When L12 In₃Sc is calculated with r2SCAN+rVV10, the unit cell volume (Z = 1) is 89.74 Å³ and the volume per atom is 22.43 Å³. We ran PBEsol on In₃AuBa [No. 107] and found that its unit cell volume is 270.3 Å³ and its number of formula units Z is 2. When GaZnMg₆ [No. 200] is calculated with PET-OMAD-S (machine-learned potential), the unit cell volume is 160.2 Å³ and the number of formula units Z is 1. When Ba₅AsP₇ [No. 8] is calculated with r2SCAN, the unit cell volume (Z = 2) is 790.2 Å³. When In₄AuCuSc₆ [No. 139] is calculated with HSE06, the unit cell volume (Z = 2) is 507.9 Å³. When AlCo₂Sc₂ [No. 71] is calculated with r2SCAN, the unit cell volume is 158.1 Å³ and the number of formula units Z is 2. When nickel oxide (NiO) [No. 166] is calculated with PBE, the unit cell volume (hexagonal axes) is 55.24 Å³ and the number of formula units Z is 3. We ran r2SCAN on Y2Te3 [P42/nmc] and found that its unit cell volume is 317.2 Å³, its number of atoms in the cell is 10 and its volume per atom is 31.72 Å³. We ran r2SCAN on Al₁₀MgO₁₆ [No. 12] and found that its unit cell volume (54 atoms) is 497.9 Å³ and its volume per atom is 9.220 Å³. We ran r2SCAN on gadolinium oxide (Gd₂O₃) [No. 64] and found that its unit cell volume (Z = 8) is 573.6 Å³. We ran PBEsol on AlZn₃La [No. 107] and found that its unit cell volume is 192.0 Å³ and its number of formula units Z is 2. When ordered Cd₀.₅Zn₀.₅S [No. 160] is calculated with Stillinger-Weber (force field), the unit cell volume (hexagonal axes) is 531.5 Å³ and the number of atoms in the cell is 24. When Ir₂Hf [No. 65] is calculated with r2SCAN, the unit cell volume (12 atoms) is 191.5 Å³. We ran EAM (force field) on CoAg [P-6m2] and found that its unit cell volume is 28.56 Å³, its number of formula units Z is 1 and its volume per atom is 14.28 Å³. We ran rev-vdW-DF2 on SiGeC₂ [No. 40] and found that its unit cell volume is 227.5 Å³ and its number of formula units Z is 4. We ran r2SCAN+rVV10 on CoTaSi [No. 216] and found that its unit cell volume is 174.1 Å³, its number of atoms in the cell is 12 and its volume per atom is 14.51 Å³.